Pnma YScO3(001) on Pm-3m NiAl(110); r2SCAN+rVV10 (remark: an idealized interface; this method failed its lab check); reciprocal of the frozen-ion interface capacitance per unit area 0.4 m²/F; ΔEOT (frozen ions) 0.1 Å